DFT results

crystal & symmetry & method & remark & result \\
\hline
Zr4GaB & P4/mcc & PET-OMAD-S (machine-learned potential) & - & unit cell volume 213.7 Å³; number of formula units Z 2 \\
Ti2CSi & Pmmn & r2SCAN & - & unit cell volume 106.0 Å³; number of atoms in the cell 8; volume per atom 13.25 Å³ \\
Rh2Cu3 & R-3m & HSE03 & - & unit cell volume (hexagonal axes) 191.6 Å³; number of formula units Z 3 \\
K2Cr3Mo3Se6 & P-6 & r2SCAN & - & unit cell volume 311.8 Å³; number of atoms in the cell 14; volume per atom 22.27 Å³ \\
HfZrTi2Al3 & Amm2 & PBEsol & - & unit cell volume (14 atoms) 244.0 Å³ \\
Cs2HfF6 & P-3m1 & HSE06 & - & unit cell volume 184.6 Å³; number of atoms in the cell 9 \\
SrPb2Sn3Se9 & C2 & MACE-MPA-0 (machine-learned potential) & doubtful: it relaxed to a cell whose proportions differ from the given one's by over 8% & unit cell volume (30 atoms) 1002 Å³ \\
YMnBi2 & P63/mmc & r2SCAN & - & unit cell volume (Z = 4) 445.3 Å³ \\
K6SbPTe8 & Amm2 & PBE & - & unit cell volume 1275 Å³; number of atoms in the cell 32 \\
LaIn5 & Immm & r2SCAN & - & unit cell volume (Z = 2) 320.8 Å³ \\
GeAs2S2Te2 & R3m & r2SCAN+rVV10 & - & unit cell volume (hexagonal axes) 506.8 Å³; number of atoms in the cell 21; volume per atom 24.13 Å³ \\
FePbF6 & R-3 & PBEsol & - & unit cell volume (hexagonal axes) 446.7 Å³; number of atoms in the cell 24 \\